* L11 NiCu: DFT-LDA cell volume (hexagonal axes, 6 atoms) 62.18 Å³
* CaZrTiPt2 in I-4m2: r2SCAN meta-GGA cell volume (Z = 2) 216.5 Å³, volume per atom 21.65 Å³
* LaSc4 in I4/mmm: DFT-LDA cell volume 250.2 Å³, number of atoms in the cell 10
* Ca2H2ClBr in P4mm: optB88-vdW cell volume (6 atoms) 107.5 Å³, volume per atom 17.92 Å³
* CuGaGe in P4/nmm: PET-MAD-S 1.6 (machine-learned potential) cell volume (Z = 2) 98.59 Å³
* L12 FeNi3 in Pm-3m: r2SCAN meta-GGA cell volume 43.32 Å³, number of formula units Z 1
* NbNi in P4/nmm: r2SCAN meta-GGA cell volume (Z = 2) 57.53 Å³, volume per atom 14.38 Å³
* CaO2 in I4/mmm: HSE06 hybrid DFT cell volume 73.63 Å³, number of atoms in the cell 6
* NbRu2Zn in Fm-3m: r2SCAN meta-GGA cell volume (16 atoms) 232.1 Å³
* TiSi3C4 in P3m1: SevenNet-0 (machine-learned potential) cell volume 88.34 Å³, number of formula units Z 1
* VMo3S6Se2 in Pm: PBE+D3(BJ) cell volume 211.1 Å³, number of atoms in the cell 12, volume per atom 17.60 Å³
* Cu8Te3SeS4 in P1: PET-OMAD-S (machine-learned potential) cell volume 306.4 Å³, number of formula units Z 1
* LiBaCuGe in P21/m: DFT (PBE) cell volume (Z = 2) 187.5 Å³, volume per atom 23.44 Å³
* CeNi5 in P6/mmm: r2SCAN meta-GGA cell volume (Z = 1) 80.34 Å³
* Li4Sc3NpSe8 in R-3m: r2SCAN meta-GGA cell volume (hexagonal axes) 1040 Å³, number of formula units Z 3, volume per atom 21.66 Å³
* tetragonal HfO2: PET-OMat-S (machine-learned potential) cell volume (6 atoms) 67.49 Å³